r2SCAN meta-GGA gives LaBiO3 in C2/m a total spin moment of 0.00 μB/formula unit. HSEsol predicts that tetragonal VMnNaF₆ in #102 (remark: other calculations of this phase find no net moment) has a magnetic moment of 7.00 μB/formula unit. r2SCAN meta-GGA gives full-Heusler MnPd₂Ge a net magnetisation per formula unit of 4.34 Bohr magnetons. vdW-DF3-opt2 predicts that LiCdI3 in P3m1 has a total magnetic moment of 0.00 μB per formula unit.